First-principles data

We ran DFT-r2SCAN on Ca6Cu2Sn7 (space group C2/m, No. 12) and found that its mean imaginary part of the interband dielectric function from 800 to 2500 nm is 15.

When Ba3Au2Al9 (space group Immm, No. 71) is calculated with DFT-r2SCAN, the mean imaginary part of the interband dielectric function from 800 to 2500 nm is 35.

When cuprous selenide (Cu2Se) (space group C2/m, No. 12) is calculated with r2SCAN+rVV10, the mean imaginary part of the interband dielectric function from 800 to 2500 nm is 5.3.

When Sc2Ni2Pt (space group P4/mbm, No. 127) is calculated with DFT-r2SCAN, the mean imaginary part of the interband dielectric function from 800 to 2500 nm is 38.

When AlGe (space group Cm) is calculated with DFT-r2SCAN, the mean imaginary part of the interband dielectric function from 800 to 2500 nm is 20.

We ran DFT-r2SCAN on Ta4CoAl (space group P4/mcc) and found that its mean imaginary part of the interband dielectric function from 800 to 2500 nm is 39.

We ran DFT-r2SCAN on BaNiZn2Ga (space group P4/mmm, No. 123) and found that its mean imaginary part of the interband dielectric function from 800 to 2500 nm is 13.

When Zr4CrZn3 (space group P4/mmm, No. 123) is calculated with DFT-r2SCAN, the mean imaginary part of the interband dielectric function from 800 to 2500 nm is 32.

When ScCuSi2 (space group Cmcm, No. 63) is calculated with DFT-r2SCAN, the mean imaginary part of the interband dielectric function from 800 to 2500 nm is 45.

When Ti2Mo2Ni (space group I4/mmm) is calculated with DFT-r2SCAN, the mean imaginary part of the interband dielectric function from 800 to 2500 nm is 53.

We ran DFT-r2SCAN on CaPd2Sb (space group Pnma, No. 62) and found that its mean imaginary part of the interband dielectric function from 800 to 2500 nm is 18.

We ran DFT-r2SCAN on LaNi2RuB (space group P4/mmm, No. 123) and found that its mean imaginary part of the interband dielectric function from 800 to 2500 nm is 26.

When Ti4IrIn (space group C2/m, No. 12) is calculated with DFT-r2SCAN, the mean imaginary part of the interband dielectric function from 800 to 2500 nm is 40.

We ran DFT-r2SCAN on Y3Co2Ni (space group P4/mmm, No. 123) and found that its mean imaginary part of the interband dielectric function from 800 to 2500 nm is 17.

We ran DFT-r2SCAN on Pa4OsRh3 (space group Pmm2, No. 25) and found that its mean imaginary part of the interband dielectric function from 800 to 2500 nm is 36.

When Ba3Pd2Bi4 (space group C2/m, No. 12) is calculated with r2SCAN+rVV10, the mean imaginary part of the interband dielectric function from 800 to 2500 nm is 21.

We ran DFT-r2SCAN on YbMgGa4 (space group P-6m2, No. 187) and found that its mean imaginary part of the interband dielectric function from 800 to 2500 nm is 32.

We ran DFT-r2SCAN on Sc3ZrZn2 (space group P4/mmm, No. 123) and found that its mean imaginary part of the interband dielectric function from 800 to 2500 nm is 27.

We ran DFT-r2SCAN on MoCr2MnAl2 (space group P4mm, No. 99) and found that its mean imaginary part of the interband dielectric function from 800 to 2500 nm is 24.

When SrLa2Co (space group R-3m) is calculated with DFT-r2SCAN, the mean imaginary part of the interband dielectric function from 800 to 2500 nm is 37.

When Y4Ni2AlGe4 (space group C2/m, No. 12) is calculated with DFT-r2SCAN, the mean imaginary part of the interband dielectric function from 800 to 2500 nm is 22.

When Mn5Si (space group Cmmm, No. 65) is calculated with DFT-r2SCAN, the mean imaginary part of the interband dielectric function from 800 to 2500 nm is 34.

When Hf3Rh2C2 (space group I4/mmm, No. 139) is calculated with DFT-r2SCAN, the mean imaginary part of the interband dielectric function from 800 to 2500 nm is 21.

When TiNiBi (space group Pmma) is calculated with r2SCAN+rVV10, the mean imaginary part of the interband dielectric function from 800 to 2500 nm is 28.

When MnCo2NiN (space group P4/mmm, No. 123) is calculated with DFT-r2SCAN, the mean imaginary part of the interband dielectric function from 800 to 2500 nm is 31.

When Ho2Ni3Si5 (space group Ibam, No. 72) is calculated with DFT-r2SCAN, the mean imaginary part of the interband dielectric function from 800 to 2500 nm is 36.

When LaPdSiN (space group P4/nmm, No. 129) is calculated with DFT-r2SCAN, the mean imaginary part of the interband dielectric function from 800 to 2500 nm is 16.

We ran DFT-r2SCAN on CaTiNbIr2 (space group I-4m2, No. 119) and found that its mean imaginary part of the interband dielectric function from 800 to 2500 nm is 27.

We ran DFT-r2SCAN on HfNb2In (space group P4/mmm, No. 123) and found that its mean imaginary part of the interband dielectric function from 800 to 2500 nm is 42.

We ran DFT-r2SCAN on Mg8In3Bi2 (space group Cmmm, No. 65) and found that its mean imaginary part of the interband dielectric function from 800 to 2500 nm is 27.